Computed values

At the r2SCAN with HSE06 band edges level, a vacant oxygen site in SrCu₂O₄ (I4₁/a) (remark: further charges may be stable) shows a zero-phonon transition energy for hole capture by the q = 0 defect of 1.56 eV, a lattice relaxation energy for hole capture by the 0 charge state of 0.25 eV, an average vibrational quantum for hole capture by a center of charge 0 of 49 meV, a Huang–Rhys factor (lower bound) for hole capture in the 0 charge state of 5.1, a classical hole capture barrier (q = 0) of 1.73 eV and a luminescence band maximum for radiative capture of a hole by the defect with charge 0 of 1.31 eV.
At the r2SCAN level, L12 PtPd₃ (-2% (001) biaxial strain) shows a volume of 15 Å^3/atom.
At the r2SCAN level, TaNb₁₂Al₃ (Pmmm) shows a mass per unit volume of 8.10 g/cc, an E_hull (compound itself excluded from the hull) of 7 meV/atom, a cohesive energy of the solid of 6.19 eV per atom and a D(EF) of 1.08 per eV per atom.
At the r2SCAN+rVV10 level, La₇AsBr₁₂ (R3̄) shows an electric field gradient Vzz at As of 1.05 ×10²¹ V/m², an electric field gradient asymmetry η at the arsenic nucleus of 0.00, an absolute value of eQV_zz/h at the arsenic nucleus of 7.92 MHz and a highest nuclear quadrupole resonance frequency of arsenic of 3.96 MHz.
According to PBEsol, rock-salt ZnTe has a mass per unit volume of 7.109 g/cc, an avg. NN distance rNN of 2.825 angstrom, a unit cell dimension a of 5.649 angstrom and a mean bond length between the Zn site and its 6 nearest neighbours of 2.825 angstrom. When ZnTe (F-43m) is measured, the density is 5.51 g/cm³ (300 K).
According to r2SCAN+rVV10, Pb4CdTe5 (I4/mmm) has an electron effective mass for density of states calculations of 0.21 m₀, a NC (300 K) of 2.4e+18 cm⁻³, a splitting between the lowest and second-lowest conduction bands of 2.29 eV, an effective mass of holes of 0.20 m₀, a mdh* of 1.1 m₀ and a valence band effective density of states Nv at 300 K of 3e+19 cm⁻³.
According to r2SCAN, Al₂GeO₄ (Ama2) (T = 300 K) has a κL,a of 10 W/(m·K), a lattice thermal conductivity κl in the b direction of 9.4 W/(m·K) and a lattice thermal conductivity along [001] of 15 W/(m·K).
According to r2SCAN+rVV10 with HSE06 band edges, bcc tungsten (111) on a rhombohedral indium monoselenide (0001) substrate, fit 2 (remark: this method failed a lab check: a barrier's change between two metals on one substrate) has an n-type Schottky barrier of 0.611 eV and a p-type Schottky barrier of 0.513 eV.
According to r2SCAN, VO₂F (Cc) has a ΔEf of -2.6 eV per atom.
At the r2SCAN+rVV10 level, C₁₂H₂₄Si₃ (Fdd2) shows a distance to the convex hull of 142 meV/atom, a cohesive energy of the solid of 4.29 eV per atom and a mass per unit volume of 1.05 g/cc.
According to r2SCAN+rVV10, a (023)-oriented surface of karrooite (MgTi₂O₅) has a surface ionization potential (IP) of 7.1 eV.
According to r2SCAN, Ti₄Pt₄Ge₃Sb (P4̄3m) has a mass per unit volume of 9.98 g/cc, an E_hull (compound itself excluded from the hull) of 54 meV/atom, a cohesive energy of the solid of 5.53 eV per atom and a D(EF) of 0.62 per eV per atom.
According to r2SCAN+rVV10, iridium (111) in contact with calcium titanate (001) (orthorhombic perovskite type) has an interface spacing of 2.05 angstrom.
At the r2SCAN+rVV10 level, Fe₂RuPdP₄ (P2₁/m) shows a mass per unit volume of 7.16 g/cc, an E_hull (compound itself excluded from the hull) of 95 meV/atom, a cohesive energy of the solid of 4.86 eV per atom and a D(EF) of 0.24 per eV per atom.
At the HSE06 level, tungsten at an interstitial site in Si₂(CN₂)N₂ (Aea2) shows a luminescence band width at 300 K for capture of an electron by the defect with charge +1 of 0.74 eV.
According to PBEsol, Hf₂TiN (Immm) has a unit cell dimension a of 3.238 angstrom, a cell length b of 4.075 angstrom, a lattice parameter c of 9.632 angstrom, a mass per unit volume of 10.95 g/cc and an avg. NN distance rNN of 2.123 angstrom.